Calculated properties

compound, symmetry, method, result
MgZn2S3, Cmc21, evGW0, calculated band gap 4.60 eV
Cs2PuO2Cl4, C2/m, HSE06, electronic permittivity 2.80; refractive index 1.67; birefringence 0.100; reflectance below the gap 0.063; electronic polarisability 22.7 Å³ per formula unit